We ran DFT (r2SCAN) on Y5S7 in C2/m, No. 12 and found that its computed band gap is 0.00 eV. We ran r²SCAN, from the optical spectrum on Hf27N26 in Fm-3m, No. 225 and found that its plasma energy of the free electrons is 4.20 eV.